DFT results

At the HSE06@PBE level, CaF2 [Fm-3m] (at a pressure of 8 GPa) shows a calculated energy band gap of 9.99 eV. In the lab, CaF2 (Fm-3m) at ambient pressure shows a band gap of 12.0 eV (approximate value). At the DFT-PBE level, GaFeRh2 [Fm-3m] shows a calculated energy band gap of 0.00 eV.